Computed values

With r2SCAN+rVV10 and r2SCAN, we obtain for BaGaAlS4 (P4/nbm, no. 125) an electron Frohlich coupling of 1.35, an electron polaron binding of 45 meV, an electron polaron mass of 0.51 m_e, a hole Frohlich coupling of 2.30, a hole polaron binding of 77 meV and a hole polaron mass of 1.9 m_e.

Calculations on YTiC (P4/nmm, no. 129) with PBEsol yield a lowest optical phonon at the zone centre (negative if imaginary) of 123.2 cm⁻¹.

Calculations on sodium substituting for rubidium in RbSn2Br5 (Fmmm, no. 69) (1 in 4) with r²SCAN yield a lattice constant a of 11.89 Å, a lattice constant b of 11.92 Å, a lattice constant c of 14.88 Å, a mean distance from the doped site to its 10 nearest neighbours of 3.530 Å and a change in volume per atom of -2.224 %.

With r²SCAN, we obtain for Fe4Al3Si (P4/mmm) a unscreened plasma energy of free electrons of 2.87 eV, a least unscreened plasma energy over polarisations of 1.80 eV, a lowest plasmon of 20.24 eV, a sunlight absorbed by an opaque piece of 47 %, a daylight through a 10 nm film of 29 % and a width of hyperbolic range of 0.00 eV.

With r2SCAN + SOC, we obtain for CuAl2-type iron distannide a magnetic anisotropy constant of 0.68 MJ/m³ and a magnetic anisotropy energy of 0.24 meV per magnetic atom.

With HSE06, we obtain for In on Cd's site in wurtzite CdSe (P63mc) (remark: further charges may be stable) a transition level above valence band (+1/0) of 1.57 eV and a transition level below conduction band (+1/0) of 0.02 eV.

With r²SCAN, we obtain for HfNb2 (I4/mmm) (remark: metallic, and in good metals electrons carry most of the heat) a bulk over shear modulus of 5.17, a longitudinal sound speed of 4.12 km/s, a transverse sound speed of 1.62 km/s, a mean sound speed of 1.83 km/s, a Debye temperature of 203 K and a minimum lattice thermal conductivity of 0.57 W/(m K).

With r²SCAN, we obtain for Pd2ZrGe (Cmcm, no. 63) a quadrupole coupling size (Zr) of 13.2 MHz, a highest NQR line (Zr) of 3.84 MHz, a field gradient Vzz (Ge) of -2.60 ×10²¹ V/m², a field gradient's asymmetry (Ge) of 0.66, a quadrupole coupling size (Ge) of 12.3 MHz and a highest NQR line (Ge) of 1.98 MHz.

Calculations on UCo (I2_13, no. 199) with r²SCAN yield a shear modulus of 71 GPa and a Young's modulus of 193 GPa.

With rev-vdW-DF2, we obtain for Pt substituting for Si in Fe3Si (Fm-3m) (1 in 8) a density of states within about 0.4 eV of the Fermi level of 0.935 states/eV per atom, a spin polarisation near the Fermi level of -9.69 %, a net spin moment of the cell of 43.66 μB and a largest spin moment on one atom of 2.522 μB.

With HSE06, we obtain for the complex formed by magnesium substituting for indium and carbon substituting for phosphorus in indium phosphide (remark: the host may rearrange around C_P–Mg_In(+2)) a transition level above valence band (+2/-1) of 0.06 eV and a transition level below conduction band (+2/-1) of 1.29 eV.

Calculations on carbon substituting for antimony in niobium iron antimonide (F-43m, no. 216) (in the growth that favours it most) with r2SCAN with HSE06 band edges (remark: further charges may be stable) yield a formation energy with Fermi level at valence band top (charge +1) of 6.25 eV and a formation energy with Fermi level at valence band top (charge -1) of 6.24 eV.